DFT results

rhombohedral Ca$_{2}$NF (space group R$\bar{3}$m, no. 166) was studied in r²SCAN, where its lowest optical phonon at the zone centre (negative if imaginary) equals 148.7 cm⁻¹, its mean linear thermal expansion coefficient at 300 K equals 18.77 10⁻⁶/K, its thermal expansion coefficient across the c axis at 300 K equals 15.83 10⁻⁶/K, its thermal expansion coefficient along the c axis at 300 K equals 24.65 10⁻⁶/K, its mean Grüneisen parameter at 300 K equals 1.777 and its heat capacity at constant pressure at 300 K equals 88.88 J/(mol K).

trigonal Hf$_{3}$Mn$_{8}$In (space group P3m1, no. 156) was studied in r²SCAN, where its energy above hull equals 13 meV/atom, its cohesive energy equals 4.08 eV/atom, its states at Fermi level equals 0.68 per eV per atom, its unenhanced Sommerfeld coefficient equals 19.1 mJ/(mol K²), its density equals 9.47 g/cm³ and its formation energy with spin-orbit coupling equals -0.145 eV/atom.

tetragonal Sc$_{4}$Ir$_{5}$Zn (space group P4/mmm, no. 123) was studied in r²SCAN, where its energy above hull equals 0.0 meV/atom, its cohesive energy equals 6.28 eV/atom, its states at Fermi level equals 0.22 per eV per atom, its unenhanced Sommerfeld coefficient equals 5.3 mJ/(mol K²), its density equals 12.58 g/cm³ and its formation energy with spin-orbit coupling equals -0.937 eV/atom.

Within r²SCAN, tetragonal Sc$_{2}$ZrAlC (space group P4/mmm, no. 123) is found to have an energy above hull of 12 meV/atom, a cohesive energy of 5.67 eV/atom, a states at Fermi level of 0.38 per eV per atom, an unenhanced Sommerfeld coefficient of 4.50 mJ/(mol K²) and a density of 4.02 g/cm³.

Within r²SCAN+rVV10, amorphous La$_{0.57}$Ta$_{0.37}$Ba$_{0.06}$O$_{1.84}$ (remark: a learned potential made the glass) is found to have a vibrational entropy at 300 K of 2.90 k_B per atom and a zero-point energy of 59.0 meV/atom.

Within PBEsol+DMFT, trigonal Cu$_{3}$Pb$_{3}$Se$_{5}$Te (space group P3m1, no. 156) is found to have an electronic heat capacity coefficient γ of 15.77 mJ/(mol K²).

tetragonal CoNi$_{3}$ (space group I4/mmm, no. 139) was studied in PBEsol+DMFT, where its electronic heat capacity coefficient γ equals 96.88 mJ/(mol K²).

Within r²SCAN, Ti2FePdSb2 (space group I-42d) is found to have a vibrational entropy (50 K) of 12.6 J/(mol K), a vibrational entropy (100 K) of 52.2 J/(mol K), a vibrational entropy (200 K) of 127.8 J/(mol K), a vibrational entropy (298 K) of 181.2 J/(mol K), a vibrational entropy (600 K) of 281.4 J/(mol K) and a vibrational entropy (1000 K) of 357.0 J/(mol K).

Mg6As (space group Pmmn) was studied in PET-MAD, harmonic, on a structure that the potential relaxed and DFT didn't, where its ratio of the lowest phonon gap's upper edge to its lower (1 if there is no gap) by a learned potential equals 1, its zero-point energy by a learned potential equals 34.2 meV per atom and its vibrational entropy at 298 K by a learned potential equals 214.2 J/(mol K).

Within r²SCAN, tetragonal TiWIr$_{6}$ (space group P4/mmm, no. 123) is found to have an energy above hull of 0.0 meV/atom, a cohesive energy of 7.53 eV/atom, a states at Fermi level of 0.28 per eV per atom, an unenhanced Sommerfeld coefficient of 5.28 mJ/(mol K²), a density of 20 g/cm³ and a formation energy with spin-orbit coupling of -0.597 eV/atom.

delta′-LiAl$_{3}$ was studied in r²SCAN, where its energy above hull equals 12 meV/atom, its cohesive energy equals 3.17 eV/atom, its states at Fermi level equals 0.30 per eV per atom, its unenhanced Sommerfeld coefficient equals 2.84 mJ/(mol K²) and its density equals 2.28 g/cm³.

amorphous Co$_{0.55}$Fe$_{0.31}$B$_{0.14}$ was studied in r²SCAN (remark: a learned potential made the glass), where its vibrational entropy at 300 K equals 3.18 k_B per atom and its zero-point energy equals 44.6 meV/atom.

Mn2PtS6 (space group C2/m) was studied in r²SCAN+rVV10, where its vibrational entropy (50 K) equals 15.3 J/(mol K), its vibrational entropy (100 K) equals 55.8 J/(mol K), its vibrational entropy (200 K) equals 148.5 J/(mol K), its vibrational entropy (298 K) equals 222.3 J/(mol K), its vibrational entropy (600 K) equals 368.1 J/(mol K) and its vibrational entropy (1000 K) equals 480.6 J/(mol K).

Within r²SCAN+rVV10, monoclinic GeTeSe (space group C2/m, no. 12) is found to have an isochoric heat capacity (50 K) of 34.2 J/(mol K), an isochoric heat capacity (100 K) of 54.6 J/(mol K), an isochoric heat capacity (200 K) of 68.1 J/(mol K), an isochoric heat capacity (298 K) of 71.7 J/(mol K), an isochoric heat capacity (600 K) of 74.1 J/(mol K) and an isochoric heat capacity (1000 K) of 74.4 J/(mol K).

Within r²SCAN+U, triclinic In$_{2}$CrF$_{6}$ (space group P$\bar{1}$, no. 2) is found to have a vibrational entropy (50 K) of 27.9 J/(mol K), a vibrational entropy (100 K) of 81.0 J/(mol K), a vibrational entropy (200 K) of 179.1 J/(mol K), a vibrational entropy (298 K) of 252.9 J/(mol K), a vibrational entropy (600 K) of 398.7 J/(mol K) and a vibrational entropy (1000 K) of 510.3 J/(mol K).

Within PBEsol+DMFT, trigonal ZrCo$_{2}$P$_{2}$ (space group P$\bar{3}$m1, no. 164) (uniaxial strain ∥ [11$\bar{2}$0]: +3%) is found to have an electronic heat capacity coefficient γ of 14.575 mJ/(mol K²).

Within r²SCAN, hexagonal LaPd$_{6}$Sb$_{4}$ (space group P$\bar{6}$m2, no. 187) is found to have an energy above hull of 49 meV/atom, a cohesive energy of 4.15 eV/atom, a states at Fermi level of 0.35 per eV per atom, an unenhanced Sommerfeld coefficient of 9.1 mJ/(mol K²), a density of 9.62 g/cm³ and a formation energy with spin-orbit coupling of -0.625 eV/atom.

Within GGA-PBEsol, marcasite FeTe$_{2}$ (space group Pnnm, no. 58) is found to have a lowest optical phonon at the zone centre (negative if imaginary) of 114.3 cm⁻¹, a mean linear thermal expansion coefficient at 300 K of 9.124 10⁻⁶/K, a mean Grüneisen parameter at 300 K of 1.591, a heat capacity at constant pressure at 300 K of 71.16 J/(mol K) and an entropy at 298.15 K of 93.75 J/(mol K). In experiments on it, the heat capacity is 73.89 J/(mol K) (302.2 K) and the standard entropy is 23.94 cal/(mol K) (ε, 298 K).

Within r²SCAN+rVV10, orthorhombic RbAuTlSb (space group Amm2, no. 38) is found to have an energy above hull of 75 meV/atom, a cohesive energy of 2.73 eV/atom, a states at Fermi level of 0.15 per eV per atom, an unenhanced Sommerfeld coefficient of 1.40 mJ/(mol K²), a density of 7.76 g/cm³ and a formation energy with spin-orbit coupling of -0.260 eV/atom.

Within PBEsol+DMFT, cubic VFeCoAl (space group F$\bar{4}$3m, no. 216) is found to have an electronic heat capacity coefficient γ of 24.696 mJ/(mol K²).

Within r²SCAN, PdBi with Pt on 2 of 10 Pd sites is found to have a volume change on forming from the elements of -12.4 %, a heat of formation of -0.301 eV/atom and an energy above competing phases of -0.00054 eV/atom.

orthorhombic Sn$_{3}$SbSe$_{2}$ (space group Pnma, no. 62) was studied in r²SCAN+rVV10, where its energy above hull equals 55 meV/atom, its cohesive energy equals 3.37 eV/atom, its states at Fermi level equals 0.35 per eV per atom, its unenhanced Sommerfeld coefficient equals 4.98 mJ/(mol K²), its density equals 6.29 g/cm³ and its formation energy with spin-orbit coupling equals -0.262 eV/atom.

FrCoS2 (space group Immm) was studied in r²SCAN+rVV10, where its energy above hull equals 3 meV/atom, its states at Fermi level equals 0.27 per eV per atom, its unenhanced Sommerfeld coefficient equals 2.52 mJ/(mol K²), its density equals 5.02 g/cm³ and its formation energy with spin-orbit coupling equals -0.835 eV/atom.

tetragonal Ti$_{2}$CoIr$_{2}$AuAl$_{2}$ (space group P$\bar{4}$m2, no. 115) was studied in r²SCAN, where its energy above hull equals 89 meV/atom, its cohesive energy equals 5.63 eV/atom, its states at Fermi level equals 0.52 per eV per atom, its unenhanced Sommerfeld coefficient equals 9.84 mJ/(mol K²), its density equals 11.36 g/cm³ and its formation energy with spin-orbit coupling equals -0.766 eV/atom.